* lutetium tantalate in P2/c: r²SCAN with independent particles and HSE06's gap, where absorption reaches 1 per μm (remark: by direct transitions alone, 0.16 eV above the indirect gap) photon energy at which the absorption coefficient reaches 1 μm⁻¹ 6.20 eV